First-principles data

## PbSiAs2 (R3m)
SCAN results
unit-cell volume (hexagonal axes): 325.3 Å³
number of formula units Z: 3

## vanadium iron arsenide VFeAs2 (Pmc2_1)
DFT (PBEsol) results
unit-cell volume (Z = 2): 111.0 Å³

## SrCu2S2 (I4/mmm)
DFT (PBEsol) results
unit-cell volume (10 atoms): 171.2 Å³

## cesium rubidium platinum hydride CsRbPtH2 (R3m)
DFT-LDA results
unit-cell volume (hexagonal axes): 406.8 Å³
number of atoms in the cell: 15

## intermetallic VPt3 (Pmmn)
PET-OMat-S (machine-learned potential) results
unit-cell volume: 119.2 Å³
number of atoms in the cell: 8

## intermetallic Ta4TiPt3 (Cmmm)
r2SCAN meta-GGA results
unit-cell volume: 264.9 Å³
number of formula units Z: 2

## Ti2AlN MAX phase
AM05 results
unit-cell volume: 102.9 Å³
number of formula units Z: 2

## Sb2OS2 (P21/c)
r2SCAN+D4 results
unit-cell volume (Z = 4): 436.4 Å³
volume per atom: 21.82 Å³